DFT results

With r2SCAN+U, we obtain for orthorhombic LiCu2F5 (#63) a number of electrons in occupied 3d states per Cu atom of 9.1, a normalized first moment of the occupied Cu 3d projected density of states about the VBM of -2.74 eV, a number of electrons in occupied 2p states per F atom of 5.7 and a normalized first moment of the occupied F 2p projected density of states about the VBM of -2.90 eV.

Calculations on orthorhombic TaNbMnB4 (#44) with r2SCAN yield a number of electrons in occupied 5d states per Ta atom of 4.0, a Ta 5d-band center vs. E_F (occupied states) of -3.65 eV, a number of electrons in occupied 4d states per Nb atom of 4.1, a Nb 4d-band center vs. E_F (occupied states) of -4.46 eV, a number of electrons in occupied 3d states per Mn atom of 5.7 and a Mn 3d-band center vs. E_F (occupied states) of -2.82 eV.

With r2SCAN, we obtain for LaPdCuSb2 (P4/nmm) a number of electrons in occupied 3d states per Cu atom of 9.7, a Cu 3d-band center vs. E_F (occupied states) of -3.68 eV, a number of electrons in occupied 5s states per Sb atom of 1.6, a Sb 5s-band center vs. E_F (occupied states) of -9.86 eV, a number of electrons in occupied 5p states per Sb atom of 3.6 and a Sb 5p-band center vs. E_F (occupied states) of -3.54 eV.

With r2SCAN+U+rVV10, we obtain for monoclinic Sr2CrCl6 (#14) a number of electrons in occupied 3d states per Cr atom of 4.6, a normalized first moment of the occupied Cr 3d projected density of states about the VBM of -2.11 eV, a number of electrons in occupied 3p states per Cl atom of 5.7 and a normalized first moment of the occupied Cl 3p projected density of states about the VBM of -3.81 eV.

Calculations on rhombohedral CrIr2Pd (#166) with r2SCAN yield a number of electrons in occupied 3d states per Cr atom of 4.9, a Cr 3d-band center vs. E_F (occupied states) of -2.36 eV, a number of electrons in occupied 5d states per Ir atom of 7.9, an Ir 5d-band center vs. E_F (occupied states) of -3.40 eV, a number of electrons in occupied 4d states per Pd atom of 9.3 and a Pd 4d-band center vs. E_F (occupied states) of -2.87 eV.

With r2SCAN, we obtain for CaLa3Ir8 (R3m) a number of electrons in occupied 5d states per La atom of 2.3, a La 5d-band center vs. E_F (occupied states) of -2.99 eV, a number of electrons in occupied 4f states per La atom of 0.3, a La 4f-band center vs. E_F (occupied states) of -1.91 eV, a number of electrons in occupied 5d states per Ir atom of 8.0 and an Ir 5d-band center vs. E_F (occupied states) of -2.63 eV.

Calculations on monoclinic GeIrSe (#14) with r2SCAN yield a number of electrons in occupied 4p states per Se atom of 4.3 and a normalized first moment of the occupied Se 4p projected density of states about the VBM of -3.90 eV.

With r2SCAN, we obtain for tetragonal Ti4NbAl3 (#123) a number of electrons in occupied 3d states per Ti atom of 2.9, a Ti 3d-band center vs. E_F (occupied states) of -1.52 eV, a number of electrons in occupied 4d states per Nb atom of 4.5, a Nb 4d-band center vs. E_F (occupied states) of -1.64 eV, a number of electrons in occupied 3p states per Al atom of 2.5 and an Al 3p-band center vs. E_F (occupied states) of -2.77 eV.